{"formula": "Re3U5C8", "sg": "P4/mbm, No. 127", "xc": "r²SCAN", "free-carrier plasma energy without interband screening [eV]": 1.74, "minimum unscreened plasma energy over polarizations [eV]": 1.59, "energy of the lowest plasmon mode [eV]": 18.17, "opaque-surface solar absorptance α_sol [%]": 47, "VLT (10 nm film) [%]": 25, "hyperbolic bandwidth [eV]": 0.00}